HSE06 with r²SCAN's spin-orbit shift run on In2Se3-tet/Mo₀.₅W₀.₅Te₂ van der Waals heterostructure finished: calculated band gap of Mo₀.₅W₀.₅Te₂ = 1.286 eV, calculated band gap of In₂Se₃-tet = 1.504 eV
HSE06 with r²SCAN's spin-orbit shift run on tungsten diselenide/zirconium nitride iodide van der Waals heterostructure finished: calculated band gap of ZrNI = 1.17 eV, calculated band gap of WSe₂ = 1.72 eV
HSE06 with r²SCAN's spin-orbit shift run on calcium iodide/PtSTe van der Waals heterostructure finished: calculated band gap of PtSTe = 1.23 eV, calculated band gap of CaI₂ = 4.65 eV
HSE06 with r²SCAN's spin-orbit shift run on tin disulfide/WTeS van der Waals heterostructure finished: calculated band gap of WTeS = 1.649 eV, calculated band gap of SnS₂ = 2.457 eV
HSE06 with r²SCAN's spin-orbit shift run on palladium diselenide/molybdenum diselenide van der Waals heterostructure finished: calculated band gap of MoSe₂ = 1.79 eV, calculated band gap of PdSe₂ = 2.25 eV